Simulation summary

Within PBEsol, V$_{7}$Mo$_{2}$ (C2/m) (+1.5% biaxial strain in the (100) plane) is found to have a theoretical band gap of 0.0 eV. Within r2SCAN, ruthenium-99 Mössbauer spectra of LaNiRuP$_{2}$ (I$\bar{4}$m2) is found to have a ruthenium isomer shift referenced to metallic ruthenium of -0.29 mm/s, a Ru quadrupole coupling constant of -0.08 mm/s, an EFG V$_{zz}$ (Ru) of -1.06 ×10²¹ V/m² and a quadrupole asymmetry parameter for ruthenium of 0.00. Within r2SCAN, the TmRuGe(101) surface (Pnma) (terminated by TmGe over Tm) is found to have a direction-averaged surface stress (tensile positive) of 1.2 N/m. Dy$_{3}$ONS$_{2}$ (C2/m) was studied in r2SCAN, where its Dy–N nearest-neighbor distance equals 2.15 angstrom, its Dy–O nearest-neighbor distance equals 2.24 angstrom and its Dy–S nearest-neighbor distance equals 2.73 angstrom. Within PBEsol, CrB-type ScSi is found to have a min. optical phonon freq. at Γ (imag. as negative) of 187.7 cm-1. glassy GeAsTe (atomic ratio Ge:As:Te = 32:38:30) was studied in r2SCAN+rVV10 (remark: a learned potential made the glass; its conductivities tend to be high), where its Cahill-Pohl minimum thermal conductivity at room temperature equals 0.34 W/(m K), its high-temperature limit of the Cahill-Pohl minimum thermal conductivity equals 0.35 W/(m K), its P-wave velocity V$_{P}$ equals 2.76 km/s and its transverse sound velocity v$_{t}$ equals 1.56 km/s. BaSrBi$_{2}$S$_{5}$ (Cm) (+3.6% shear strain between [100] and [010]) was studied in PBEsol, where its strain energy equals 2.742 meV atom⁻¹ and its shearing stress (τ) equals 0.852 GPa. Within r2SCAN, CrPd$_{6}$Au (P4/mmm) is found to have an EFG V$_{zz}$ (Cr) of 1.84 ×10²¹ V/m², a quadrupole asymmetry parameter for chromium of 0.00, a size of the Cr NMR quadrupolar coupling C$_{Q}$ of 6.67 MHz and a frequency of the uppermost Cr NQR line of 3.33 MHz.